Q: What does PBE give for CrSO4 (space group C2/c)?
A: The highest magnetic moment on any atom is 3.04 μB, the saturation magnetisation μ_0M_s is 0.00 T and the magnetic energy difference ΔE = E_other − E_FM (lowest-energy other order) is -7 meV per magnetic atom.

Task: estimate the r²SCAN+U result for CsCrF3 (space group I4/mcm).
Answer: highest magnetic moment on any atom 3.07 μB and magnetic energy difference ΔE = E_other − E_FM (lowest-energy other order) -7 meV per magnetic atom

Task: estimate the r²SCAN+U result for Li2CoO3 (space group C2/m).
Answer: highest magnetic moment on any atom 0.93 μB, saturation magnetisation μ_0M_s 0.00 T and magnetic energy difference ΔE = E_other − E_FM (lowest-energy other order) -5 meV per magnetic atom

Q: What does r²SCAN+rVV10 give for Th3Co3Sb4 (space group I-43d)?
A: The highest magnetic moment on any atom is 1.05 μB, the saturation magnetisation μ_0M_s is 0.16 T, the magnitude of the spin polarization at the Fermi level is 100 % and the magnetic energy difference ΔE = E_other − E_FM (lowest-energy other order) is 23 meV per magnetic atom.